Calculated properties

Ca2Ba2P2O (I4/mmm, tetragonal), temp. 600 K / r2SCAN+rVV10 / median free path of the heat carriers 27 nm / median v_g of heat-carrying phonons 2.6 km/s / median phonon scattering time for heat-carrying modes 9.2 ps
Al3Ga2As5 (Imm2) / PET-MAD-S 1.6 (machine-learned potential) / lowest optical phonon frequency at Γ (imaginary shown as negative) 65.29 cm^-1
MnLaCsTe3 (Cmcm, orthorhombic) / r2SCAN+rVV10 / average electron effective mass 3.00 m_e
Co3MgLa6 (Cmc21, orthorhombic) / r2SCAN / average Bader charge of La 0.81 e / average Bader charge of Mg 0.29 e / average Bader charge of Co -1.72 e
BaLaInO4 (P21/c) / r2SCAN / high-frequency relative permittivity 4.21 / phonon contribution to the static permittivity 18.1 / index of refraction (n) 2.05 / birefringence 0.019 / reflectance in the transparent region below the gap 0.119 / clamped-ion polarisability 14.1 Å³ per formula unit
RuCrP (Pnma, orthorhombic), +0.8% (001) biaxial strain / HSE06 / magnetic moment 0.00 Bohr magnetons per atom
In6Ag3Ni2Co (Pm, monoclinic) / PBEsol / avg. 1NN shell distance (In site) 2.976 Å
VMgAgCl6 (P-31c, trigonal) / r2SCAN+U / Cl quadrupolar coupling magnitude 18.2 MHz / highest Cl NQR frequency 10.0 MHz
Ba5IrAg2 (C2/c) / r2SCAN / number of electrons in occupied 5p states per Ba atom 6.0 / occupied Ba 5p band centre relative to E_F -14.15 eV / number of electrons in occupied 5d states per Ir atom 8.9 / occupied Ir 5d band centre relative to E_F -1.70 eV / number of electrons in occupied 4d states per Ag atom 9.9 / occupied Ag 4d band centre relative to E_F -4.85 eV
La6Bi2SbTe3 (C2/m) / r2SCAN+rVV10 / Te 5s PDOS at E_F (states/eV/Te atom) 0.004 / Te 5p PDOS at E_F (states/eV/Te atom) 0.058
Cu2AgK2Cl6 (C2/m, monoclinic) / r2SCAN+U+rVV10 / ε_1 at 633 nm 2.5 / optical dielectric constant (imaginary part, 633 nm) 0.75
Ti4C3N (Pm-3m) / r2SCAN / L* value 69 / a* 2 / b* coordinate in CIELAB colour space -6 / C* 6
Cd4Ag7NaGe4S16 (P1, triclinic) / r2SCAN / density 4.54 g/cm³ / signed distance to the hull of all other phases (positive above) 8 meV/atom / atomization energy per atom 3.26 eV atom⁻¹
GaInPd2Ca (P4/nmm, tetragonal) / r2SCAN / mean Bader atomic volume of calcium 14.6 Å3 / mean Bader atomic volume of palladium 24.2 Å3 / mean Bader atomic volume of indium 22.1 Å3 / mean Bader atomic volume of gallium 16.8 Å3
AgLaBaTe2S (Cmcm, orthorhombic) / r2SCAN+rVV10 shifted to the HSE06 gap / theoretical blueshift of the absorption onset from the bandgap 0.60 eV / optical absorption edge at 10 μm⁻¹ (direct transitions only) 2.90 eV / direct contribution to the absorption coefficient at 589 nm 0.075 per μm / limiting efficiency of a 0.5-micrometre-thick solar cell based on the direct absorption spectrum 12.3 %
rutile magnesium fluoride, interstitial hydrogen atom (H(i)) / r2SCAN with HSE06 band edges (remark: further charges may be stable) / emission bandwidth at 300 K for hole capture by a center of charge -1 1.05 eV
HfZrOsAu2 (I4mm) / r2SCAN (remark: the magnetic order is undecided) / magnetic moment 0.03 Bohr magnetons per atom
Ag2CaS2 (P-3m1, trigonal) / r2SCAN+SOC / Seebeck coefficient at zero doping and 900 K with 1/τ(E) ∝ DOS(E) -672 μV K⁻¹
ScCuSrSeS2 (Cmcm, orthorhombic) / HSE06+SOC / S (undoped, 900 K) -39 μV K⁻¹
crystalline HfScN2 deposited on a-ZrO2, with 4.5 O/nm² at the interface / r2SCAN (remark: a learned potential made the glass) / vacuum work function of the separated metal slab 5.461 eV
Ti2NiS4 (Cm, monoclinic) / r2SCAN / absorption cross section per unit volume of a small sphere in water from 400 to 700 nm 13 μm²/μm³ / absorption cross section per unit volume of a small sphere in water from 700 to 1350 nm 5.7 μm²/μm³
Mg2AlB4O (P-3m1), (0001) surface / r2SCAN / surface energy γ 1.91 J m⁻²
Ga6La (P4/nbm, tetragonal) / r2SCAN / density of states at the Fermi energy 0.17 per eV per atom
Sn3Nb10Ta2As (Pmmm, orthorhombic) / r2SCAN / formation enthalpy -0.24 eV atom⁻¹
In5Ir2Mg4 (P2/m, monoclinic) / r2SCAN / density of states at the Fermi energy 0.38 per eV per atom
ordered Mg0.2Cd0.8Se (I-4, tetragonal), substitutional nitrogen on the selenium site (NSe), Wyckoff position 8g (0.1, 0.8, 0.76) / HSE06 / (2+/+) level relative to the valence band maximum 0.04 eV / (2+/+) level's depth below the conduction band minimum 1.90 eV / (+/-) level relative to the valence band maximum 0.39 eV / (+/-) level's depth below the conduction band minimum 1.55 eV
ZrNi2Sb (P63/mmc, hexagonal) / r2SCAN / Ni 3d PDOS at E_F (states/eV/Ni atom) 0.78 / Zr 4d PDOS at E_F (states/eV/Zr atom) 0.76 / Sb 5s PDOS at E_F (states/eV/Sb atom) 0.019 / Sb 5p PDOS at E_F (states/eV/Sb atom) 0.36
Sc2Zn5Ba3O11 (F-43m, cubic) / r2SCAN / Pugh ratio (K/G) 2.24 / longitudinal speed of sound 5.65 km/s / transverse sound velocity 2.99 km/s / mean sound velocity v_m 3.34 km/s / Debye temperature 414 K / minimum lattice thermal conductivity κ_min 1.1 W/(m·K)
Pd8Mg2Se (Immm, orthorhombic) / r2SCAN / absorption cross section per unit volume of a small sphere in water from 400 to 700 nm 19 μm²/μm³ / absorption cross section per unit volume of a small sphere in water from 700 to 1350 nm 5.2 μm²/μm³
Sc4Zr2In2ON (I4/mmm) / PET-OMat-S (machine-learned potential) / lowest optical phonon frequency at Γ (imaginary shown as negative) 89.06 cm^-1
Al4CuPtZr2 (Amm2, orthorhombic) / r2SCAN / electronic density of states near the Fermi level (within about 0.2 eV) 0.508 states/eV per atom
Al3CuTi4(11-20) surface (R3m, rhombohedral), 5.7-Å-thick slab / r2SCAN (remark: doubtful: the cells may differ in a second way, such as a distortion that only some of them made, so their differences needn't come from the stated change) / average nearest-neighbour interatomic distance 2.615 Å / slab thickness between the outermost nuclei 4.220 Å / separation of the closest pair of atoms 2.445 Å